r2SCAN+rVV10 gives SnAg2BaSe4 (Ama2) a V_zz(Sn) of -6.05 ×10²¹ V/m² and an asymmetry parameter of the electric field gradient at Sn of 0.34.
DFT-r2SCAN gives Ga3NiLa4 (Pmm2) a V_zz(Ni) of -5.63 ×10²¹ V/m², an asymmetry parameter of the electric field gradient at Ni of 0.91, a magnitude of C_Q(Ni) of 22.0 MHz and a highest NQR transition frequency for Ni of 12.5 MHz.
DFT-r2SCAN predicts that PdY2Si3 (P6/mmm) has a V_zz(Pd) of 5.42 ×10²¹ V/m², an asymmetry parameter of the electric field gradient at Pd of 0.00, a magnitude of C_Q(Pd) of 86.4 MHz, a highest NQR transition frequency for Pd of 25.9 MHz, a V_zz(Si) of 1.51 ×10²¹ V/m² and an asymmetry parameter of the electric field gradient at Si of 0.79.
DFT-r2SCAN gives Zr10AuBi6 (P-31m) a V_zz(Bi) of 14.1 ×10²¹ V/m², an asymmetry parameter of the electric field gradient at Bi of 0.51, a magnitude of C_Q(Bi) of 144 MHz and a highest NQR transition frequency for Bi of 23.5 MHz.
DFT-r2SCAN gives Au4InSn2Bi (I4/mmm) a V_zz(In) of -6.91 ×10²¹ V/m², an asymmetry parameter of the electric field gradient at In of 0.00, a magnitude of C_Q(In) of 129 MHz, a highest NQR transition frequency for In of 21.5 MHz, a V_zz(Sn) of -2.35 ×10²¹ V/m² and an asymmetry parameter of the electric field gradient at Sn of 0.00.
DFT-r2SCAN predicts that Sn7Rh2La3 (Cmmm) has a V_zz(Rh) of -1.99 ×10²¹ V/m² and an asymmetry parameter of the electric field gradient at Rh of 0.09.
r2SCAN+rVV10 gives ZrAt2Cl (Cmcm) a V_zz(Zr) of -11.2 ×10²¹ V/m², an asymmetry parameter of the electric field gradient at Zr of 0.49, a magnitude of C_Q(Zr) of 47.5 MHz, a highest NQR transition frequency for Zr of 13.7 MHz, a V_zz(At) of 45.6 ×10²¹ V/m² and an asymmetry parameter of the electric field gradient at At of 0.85.
DFT-r2SCAN predicts that GaPd2Zr2Sb (I-42d) has a V_zz(Zr) of 2.61 ×10²¹ V/m², an asymmetry parameter of the electric field gradient at Zr of 1, a magnitude of C_Q(Zr) of 11.1 MHz, a highest NQR transition frequency for Zr of 2.94 MHz, a V_zz(Ga) of -0.97 ×10²¹ V/m² and an asymmetry parameter of the electric field gradient at Ga of 0.00.
r2SCAN+U+rVV10 gives CoCl3F4 (P-1) a V_zz(Co) of 17.8 ×10²¹ V/m², an asymmetry parameter of the electric field gradient at Co of 0.10, a magnitude of C_Q(Co) of 181 MHz and a highest NQR transition frequency for Co of 38.8 MHz.
r2SCAN+rVV10 gives AcK2RbCl6 (P2_1/c) a V_zz(Rb) of -2.96 ×10²¹ V/m², an asymmetry parameter of the electric field gradient at Rb of 0.63, a magnitude of C_Q(Rb) of 9.56 MHz, a highest NQR transition frequency for Rb of 5.09 MHz, a V_zz(K) of 1.38 ×10²¹ V/m² and an asymmetry parameter of the electric field gradient at K of 0.74.
DFT-r2SCAN gives Ni4YbAs2 (P4_2/mnm) a V_zz(Ni) of -1.79 ×10²¹ V/m², an asymmetry parameter of the electric field gradient at Ni of 0.27, a magnitude of C_Q(Ni) of 7.01 MHz, a highest NQR transition frequency for Ni of 3.55 MHz, a V_zz(As) of 6.07 ×10²¹ V/m² and an asymmetry parameter of the electric field gradient at As of 0.69.
r2SCAN+rVV10 gives Cs2AgAlCl6 (P-3m1) a V_zz(Al) of 0.171 ×10²¹ V/m², an asymmetry parameter of the electric field gradient at Al of 0.00, a magnitude of C_Q(Al) of 0.606 MHz, a highest NQR transition frequency for Al of 0.182 MHz, a V_zz(Cl) of 8.76 ×10²¹ V/m² and an asymmetry parameter of the electric field gradient at Cl of 0.65.